Simulation summary

Formula & Symmetry & Case & Theory & Result \\
\hline
TiFe4Zn & F-43m & (110)-plane biaxial strain: +0.8% & PBEsol+DMFT & Sommerfeld coefficient 73.32 mJ/(mol K²) \\
Zr2Co3Ni & R-3m & - & r2SCAN & E above hull 36 meV atom⁻¹; energy of cohesion 5.30 eV per atom; N(E_F) 0.86 per eV per atom; band value of the electronic specific heat coefficient 12.18 mJ/(mol K²); crystal density 8.26 g cm⁻³ \\
Ca2YMgSe4 & P2/m & - & r2SCAN & E above hull 63 meV atom⁻¹; energy of cohesion 4.50 eV per atom; N(E_F) 0.26 per eV per atom; band value of the electronic specific heat coefficient 4.96 mJ/(mol K²); crystal density 4.39 g cm⁻³ \\
ordered CoGa0.5Al0.5(110) & Fm-3m & 4.0 Å thick layer & PBEsol+DMFT & Sommerfeld coefficient 19.630 mJ/(mol K²) \\
FeBrF3 & P2_1 & - & r2SCAN+U+rVV10 & E above hull 180 meV atom⁻¹; N(E_F) 0.15 per eV per atom; band value of the electronic specific heat coefficient 1.75 mJ/(mol K²); crystal density 3.85 g cm⁻³ \\
6H-BaTcO3 & P63/mmc & - & r2SCAN & C_V,m at 50 K 19.5 J/(mol K); C_V,m at 100 K 47.5 J/(mol K); C_V,m at 200 K 83.0 J/(mol K); C_V,m at 298 K 100.5 J/(mol K); C_V,m at 600 K 117.5 J/(mol K); C_V,m at 1000 K 122.0 J/(mol K) \\
Y6Fe2Sn & Immm & - & r2SCAN & E above hull 70 meV atom⁻¹; energy of cohesion 4.34 eV per atom; N(E_F) 0.75 per eV per atom; band value of the electronic specific heat coefficient 15.93 mJ/(mol K²); crystal density 5.32 g cm⁻³; DFT+SOC formation energy -0.193 eV per atom \\
Sr2Pt3O8 & R-3m & - & r2SCAN & C_V,m at 50 K 40 J/(mol K); C_V,m at 100 K 99 J/(mol K); C_V,m at 200 K 190 J/(mol K); C_V,m at 298 K 244 J/(mol K); C_V,m at 600 K 300 J/(mol K); C_V,m at 1000 K 315 J/(mol K) \\
CrCu5 & P4/mmm & lattice fixed to that of CrNi5 & PBEsol+DMFT & Sommerfeld coefficient 11.418 mJ/(mol K²) \\
Ba2MoN3 & Cmce & - & r2SCAN & E above hull 32 meV atom⁻¹; energy of cohesion 5.01 eV per atom; N(E_F) 0.37 per eV per atom; band value of the electronic specific heat coefficient 5.28 mJ/(mol K²); crystal density 5.80 g cm⁻³ \\
Cr3Si-type V3As & - & - & PBEsol+DMFT & Sommerfeld coefficient 4.844 mJ/(mol K²) \\
V6SiC3 & P2_1/m & - & r2SCAN & E above hull 91 meV atom⁻¹; energy of cohesion 6.10 eV per atom; N(E_F) 0.54 per eV per atom; band value of the electronic specific heat coefficient 12.8 mJ/(mol K²); crystal density 5.68 g cm⁻³ \\